Na3Ba(O2)4 (space group I4/mmm); DFT-r2SCAN; Ba 5d projected DOS at the Fermi level (states/eV per Ba atom) 0.12; O 2p projected DOS at the Fermi level (states/eV per O atom) 0.69